Calculated properties

According to DFT-r2SCAN, Ca6HfO8 (Fm-3m) has a calculated band gap Eg of 4.71 eV.